Calculations on YbGa<sub>2</sub>Se<sub>4</sub> (space group No. 66) with r2SCAN+rVV10 yield a nearest-neighbour Ga–Se distance of 2.40 Å and a nearest-neighbour Yb–Se distance of 3.08 Å.
With r2SCAN+U, we obtain for ZrV<sub>3</sub>O<sub>9</sub> (space group No. 9) a nearest-neighbour V–O distance of 1.68 Å and a nearest-neighbour Zr–O distance of 2.07 Å.
Calculations on Ti6RhGe2 (space group P-62m) with DFT (r2SCAN) yield a nearest-neighbour Ti–Rh distance of 2.50 Å and a nearest-neighbour Ti–Ge distance of 2.70 Å.
Calculations on Ba<sub>3</sub>IrZn<sub>2</sub> (space group No. 62) with DFT (r2SCAN) yield a nearest-neighbour Ir–Zn distance of 2.55 Å, a nearest-neighbour Ba–Zn distance of 3.20 Å and a nearest-neighbour Ba–Ir distance of 3.21 Å.
With DFT (r2SCAN), we obtain for TiVTc2 (space group Fm-3m) a nearest-neighbour Ti–Tc distance of 2.64 Å and a nearest-neighbour V–Tc distance of 2.64 Å.
With r2SCAN+rVV10, we obtain for AgIr<sub>4</sub>Te<sub>8</sub> (space group No. 216) a nearest-neighbour Ir–Te distance of 2.65 Å and a nearest-neighbour Ag–Te distance of 2.69 Å.
With DFT (r2SCAN), we obtain for MgZnAl (space group No. 189) a nearest-neighbour Zn–Al distance of 2.59 Å and a nearest-neighbour Mg–Zn distance of 2.78 Å.
Calculations on NiAgIn4 (space group P4/mmm) with DFT (r2SCAN) yield a nearest-neighbour Ni–In distance of 2.68 Å and a nearest-neighbour Ag–In distance of 2.85 Å.
Calculations on LiNbO<sub>3</sub> (space group No. 12) with DFT (r2SCAN) yield a nearest-neighbour Nb–O distance of 1.94 Å and a nearest-neighbour Li–O distance of 2.04 Å.
With r2SCAN+rVV10, we obtain for Cs<sub>2</sub>(SH)I (space group No. 11) a nearest-neighbour H–S distance of 1.35 Å, a nearest-neighbour H–I distance of 2.94 Å and a nearest-neighbour Cs–S distance of 3.62 Å.
Calculations on Pa2Rb3Se6U (space group C2/m) with r2SCAN+rVV10 yield a nearest-neighbour Pa–Se distance of 2.92 Å, a nearest-neighbour U–Se distance of 2.95 Å and a nearest-neighbour Rb–Se distance of 3.37 Å.
With r2SCAN+rVV10, we obtain for Ba4P (space group Fdd2) a nearest-neighbour Ba–P distance of 3.12 Å.
With DFT (r2SCAN), we obtain for Ti<sub>2</sub>WFe<sub>5</sub>B<sub>2</sub> (space group No. 127) a nearest-neighbour Fe–B distance of 2.05 Å, a nearest-neighbour W–Fe distance of 2.45 Å and a nearest-neighbour Ti–B distance of 2.52 Å.
Calculations on Mg(ClO<sub>4</sub>)<sub>2</sub>·4H<sub>2</sub>O (space group No. 12) with r2SCAN+rVV10 yield a nearest-neighbour H–O distance of 0.97 Å, a nearest-neighbour Cl–O distance of 1.43 Å and a nearest-neighbour Mg–O distance of 2.00 Å.
Calculations on YTe<sub>2</sub> (space group No. 129) with r2SCAN+rVV10 yield a closest Te–Te contact distance of 3.13 Å and a nearest-neighbour Y–Te distance of 3.16 Å.
Calculations on Zr3Pd12Ag (space group P4/mmm) with DFT (r2SCAN) yield a nearest-neighbour Zr–Pd distance of 2.74 Å, a closest Pd–Pd contact distance of 2.81 Å and a nearest-neighbour Pd–Ag distance of 2.82 Å.
With r2SCAN+rVV10, we obtain for C<sub>18</sub>H<sub>15</sub>NO<sub>4</sub> (space group No. 2) a nearest-neighbour H–N distance of 1.02 Å, a nearest-neighbour C–H distance of 1.08 Å, a nearest-neighbour C–O distance of 1.22 Å and a closest C–C contact distance of 1.35 Å.
With r2SCAN+rVV10, we obtain for RbAuBr<sub>3</sub> (space group No. 12) a nearest-neighbour Au–Br distance of 2.44 Å and a nearest-neighbour Rb–Br distance of 3.47 Å.
Calculations on Ni<sub>3</sub>Zn<sub>2</sub>B (space group No. 12) with DFT (r2SCAN) yield a nearest-neighbour Ni–B distance of 2.03 Å and a nearest-neighbour Ni–Zn distance of 2.50 Å.
With DFT (r2SCAN), we obtain for Ag<sub>4</sub>Zn<sub>3</sub>Al (space group No. 139) a nearest-neighbour Ag–Zn distance of 2.76 Å and a nearest-neighbour Ag–Al distance of 2.77 Å.
Calculations on Ba5Bi2OSe (space group P4/mmm) with r2SCAN+rVV10 yield a nearest-neighbour Ba–O distance of 2.59 Å, a nearest-neighbour Ba–Se distance of 3.14 Å and a nearest-neighbour Ba–Bi distance of 3.65 Å.
With r2SCAN+rVV10, we obtain for RbIn<sub>2</sub>NpCl<sub>6</sub> (space group No. 146) a nearest-neighbour Np–Cl distance of 2.72 Å, a nearest-neighbour In–Cl distance of 2.94 Å and a nearest-neighbour Rb–Cl distance of 3.16 Å.
Calculations on Hf<sub>4</sub>IrCu<sub>3</sub> (space group No. 47) with DFT (r2SCAN) yield a nearest-neighbour Hf–Cu distance of 2.75 Å and a nearest-neighbour Hf–Ir distance of 2.80 Å.
With r2SCAN+rVV10, we obtain for N2TeSe2 (space group C2/m) a closest N–N contact distance of 1.09 Å and a nearest-neighbour Te–Se distance of 2.81 Å.